1. germanium selenide (100) on a hexaindium heptasulfide (001) substrate: r2SCAN+rVV10 with HSE06 band edges VBO (film − the substrate) 0.692 eV, CBO (film − the substrate) 1.32 eV
2. Pd₆PtGe₂ (space group R3̄m): r²SCAN mean atoms-in-molecules (AIM) basin volume for Pd 16.1 Å3, mean atoms-in-molecules (AIM) basin volume for Pt 16.9 Å3, mean atoms-in-molecules (AIM) basin volume for Ge 12.7 Å3
3. Cs5AmO6 (space group C2/m): r²SCAN mean atoms-in-molecules (AIM) basin volume for Cs 34.3 Å3, mean atoms-in-molecules (AIM) basin volume for Am 13.2 Å3, mean atoms-in-molecules (AIM) basin volume for O 16.3 Å3
4. Pd8Bi2As (space group P4/mmm): r²SCAN absorptive part of the interband relative permittivity at 0.5 eV 50, absorptive part of the interband relative permittivity at 0.75 eV 33, absorptive part of the interband relative permittivity at 1 eV 29, absorptive part of the interband relative permittivity at 1.25 eV 34, absorptive part of the interband relative permittivity at 1.5 eV 37, absorptive part of the interband relative permittivity at 2 eV 26